Simulation summary

1. Mg2CuZn (Cmcm): r²SCAN energy width ΔE of the hyperbolic window 0.00 eV, mean interband ε″ (800–2500 nm) 72
2. monoclinic Nb3VRu (C2/m, #12): r²SCAN energy width ΔE of the hyperbolic window 0.00 eV, mean interband ε″ (800–2500 nm) 58
3. monoclinic ScZr4Zn (C2/c, #15): r²SCAN energy width ΔE of the hyperbolic window 0.00 eV, mean interband ε″ (800–2500 nm) 55
4. orthorhombic Ba3Zn10In (Immm, #71): r²SCAN energy width ΔE of the hyperbolic window 0.00 eV, mean interband ε″ (800–2500 nm) 55